DFT results

Within r2SCAN meta-GGA, AuGaO3 [Cmmm] is found to have a volume of the unit cell (20 atoms) of 230.0 Å³.
Be5Co [F-43m] was studied in MACE-MPA-0 (machine-learned potential), where its cell volume equals 193.6 Å³, its number of formula units Z equals 4 and its volume per atom equals 8.066 Å³.
Within r2SCAN meta-GGA, CNTi2 [R-3m] is found to have a conventional cell volume (hexagonal axes, 12 atoms) of 118.1 Å³.
Within r2SCAN meta-GGA, BaGdO6SbSr [P-1] is found to have a unit cell volume (20 atoms) of 297.2 Å³.
HfCo2B2 [I4/mmm] was studied in r2SCAN meta-GGA, where its conventional cell volume (10 atoms) equals 100.1 Å³.
CuPt3Si4Y2 [P-4m2] was studied in r2SCAN meta-GGA, where its volume of the unit cell (10 atoms) equals 168.7 Å³.
C18H22N2O4 [P-1] was studied in rVV10, where its unit cell volume equals 392.1 Å³, its number of formula units Z equals 1 and its volume per atom equals 8.524 Å³.
GeSn [Pmma] was studied in GFN1-xTB (tight binding), where its unit cell volume equals 113.2 Å³ and its number of formula units Z equals 2.
Sn3Pb2Si3 [P3m1] was studied in optPBE-vdW, where its volume of the conventional unit cell equals 255.8 Å³ and its number of formula units Z equals 1.
Within r2SCAN meta-GGA, MnZn5Zr6 [Immm] is found to have a unit cell volume (24 atoms) of 431.5 Å³.
InNi3Si2 [P6/mmm] was studied in r2SCAN meta-GGA, where its unit-cell volume equals 82.71 Å³ and its number of atoms in the cell equals 6.
Within DFT (PBE), CHf2N [P-3m1] is found to have a cell volume of 48.66 Å³, a number of formula units Z of 1 and a volume per atom of 12.17 Å³.